{"compound": "2H-silicon carbide", "space_group": "P6₃mc, No. 186", "method": "SCAN", "conventional cell volume (Z = 2) [Å³]": 41.19}
{"compound": "Ga₃AlSe₆", "space_group": "P1, No. 1", "method": "PBEsol", "conventional cell volume [Å³]": 245.1, "number of formula units Z": 1}